Calculations on Ti6MoCo5 [#71] with SevenNet-0 (machine-learned potential) yield a lowest optical phonon at the zone centre (negative if imaginary) of 62.03 cm⁻¹.

Calculations on W4Mo [Fmmm] (+2.4% uniaxial strain along [010], other dimensions held) with r²SCAN yield a density of states within about 0.2 eV of the Fermi level of 0.442 states/eV per atom, an energy relative to the unstrained cell of 13.79 meV/atom and a uniaxial stress, positive in tension of 11.44 GPa.

Calculations on orthorhombic perovskite CaCoO3 [#62] with r2SCAN+U yield a bulk modulus of 124 GPa.

With r²SCAN, we obtain for SrAgSi [I-4m2] a formation energy of -0.4 eV per atom.

With r²SCAN, we obtain for BeMnF6 [#44] a density of 2.90 g/cm³, an energy above competing phases of 17 meV/atom and a cohesive energy of 4.44 eV/atom.

With r2SCAN+rVV10, we obtain for K7NaPb4Cl16 [#8] a formation energy of -1.9 eV per atom.

With r²SCAN, we obtain for a (0001) slab of NaTa3Ir3CuSnGeSb2 [#160] a surface energy of 0.3 J/m².

With r²SCAN, we obtain for Rb2AgGdF6 [#225] a magnetic moment of 0.7 μB per atom.